Within r²SCAN, a neutral Zn-on-Mg antisite in ordered Mg0.75Zn0.25O [P-43m] (supercell size: 32 atoms, reference: pure elements) is found to have an energy of formation of 2.44 eV. A neutral S vacancy (site 2 of 3) in TiMn2S6 [P-3m1] (supercell size: 36 atoms, reference: pure elements) was studied in r²SCAN (remark: doubtful: it includes the strain energy of another functional's geometry), where its energy of formation equals 1.35 eV. A neutral Zn vacancy in ZnGa2S2Te2 [P1] (supercell size: 35 atoms, reference: pure elements) was studied in PET-OMAD-S+D3(BJ) (machine-learned potential), where its energy of formation equals 1.76 eV. A neutral Se vacancy in Sc5SiSe4 [I4/m] (at the Se-rich extreme) was studied in r²SCAN, where its energy of formation equals 4.32 eV.